Calculated properties

r2SCAN with the coupling to phonons gives Mo6Nb5Hf (#123) a γ (r2SCAN) of 37.70 mJ/(mol K²).